## cubic Fe₂IrSi (F4̄3m)
r2SCAN results
total magnetic moment per formula unit: 5.14 μB

## triclinic Tl₄WO₅ (P1̄)
HSE06 results
total magnetic moment per formula unit: 0.00 μB

## rhombohedral La₂GeI₂ (R3̄m)
r2SCAN+D4 results
total magnetic moment per formula unit: 0.00 μB

## cinnabar-type HgSe (P3₂21)
HSE06+D3 results
total magnetic moment per formula unit: 0.00 μB

## trigonal RbKZrCl₃F₃ (P3̄)
r2SCAN results
total magnetic moment per formula unit: 0.00 μB

## FeNi3Sn4 (P-3m1)
r2SCAN results
total magnetic moment per formula unit: 0.00 μB

## tetragonal KCuH₂ (I4̄2d)
r2SCAN results
total magnetic moment per formula unit: 0.00 μB

## tetragonal Ba₃Hf₂O₇ (I4/mmm)
r2SCAN results
total magnetic moment per formula unit: 0.00 μB

## tetragonal KSn₂I₅ (I4/mcm)
r2SCAN+rVV10 results
total magnetic moment per formula unit: 0.00 μB

## rhombohedral Rb₃Ru₂F₉ (R3m)
r2SCAN+rVV10 results
total magnetic moment per formula unit: 0.00 μB

## Y3NiAlSe7 (P63)
r2SCAN results
total magnetic moment per formula unit: 0.00 μB

## orthorhombic Mg₃FeGe₂O₈ (Pmc2₁)
r2SCAN+U results
total magnetic moment per formula unit: 0.00 μB

## TlFeVS4 (I222)
PBEsol results
total magnetic moment per formula unit: 0.00 μB

## τ-MnAl (P4/mmm)
r2SCAN results
total magnetic moment per formula unit: 0.00 μB

## monoclinic Sr₉B₈O₇N₁₂ (Pm)
r2SCAN+rVV10 results
total magnetic moment per formula unit: 0.00 μB

## triclinic Y₄Zr₃O₁₂ (P1̄)
PBE results
total magnetic moment per formula unit: 0.00 μB